Simulation summary

We ran SevenNet-0 (machine-learned potential) on Fe2Co3Pd (P4mm) (remark: doubtful: it relaxed to a cell whose proportions differ from the given one's by over 8%) and found that its lowest zone-center optical phonon frequency (negative if imaginary) is 78.59 cm-1.